tetragonal Ca₄SbTe₂I (No. 139) by r2SCAN+rVV10 → conventional cell volume 520.3 Å³, number of formula units Z 2
tetragonal V₂CrCo₉ (No. 123) by HSE12 → conventional cell volume (Z = 1) 121.8 Å³
tetragonal Mg₄Y₅Zn (No. 123) by GGA-PBEsol → conventional cell volume 255.6 Å³, number of formula units Z 1, volume per atom 25.56 Å³
CdInGaSe4 (I-4) by r²SCAN → conventional cell volume 383.9 Å³, number of formula units Z 2